Computed values

Task: estimate the rev-vdW-DF2 result for Cl<sub>4</sub>Hf<sub>2</sub>SSe [No. 123].
Answer: cell volume (16 atoms) 494.6 Å³ and volume per atom 30.91 Å³

Task: estimate the DFT-PBEsol result for tiemannite (HgSe).
Answer: cell volume 232.2 Å³, number of atoms in the cell 8 and volume per atom 29.02 Å³

Task: estimate the DFT-PBE result for La<sub>2</sub>MnO<sub>6</sub>V [No. 14].
Answer: cell volume (20 atoms) 249.6 Å³

Q: What does DFT (LDA) give for FeHfIrTl [No. 216]?
A: The cell volume is 251.5 Å³ and the number of formula units Z is 4.

Task: estimate the PET-MAD-S 1.6 (machine-learned potential) result for Cu<sub>2</sub>GeS<sub>3</sub> [No. 157].
Answer: cell volume (12 atoms) 221.7 Å³

Task: estimate the DFT (r2SCAN) result for Ta2Nb3Fe [Cm].
Answer: cell volume (Z = 2) 203.3 Å³

Task: estimate the rVV10 result for Br<sub>3</sub>C<sub>3</sub>N<sub>3</sub> [No. 15].
Answer: cell volume 663.3 Å³ and number of formula units Z 4

Task: estimate the DFT (LDA) result for InGaS3 [Cc].
Answer: cell volume (20 atoms) 448.4 Å³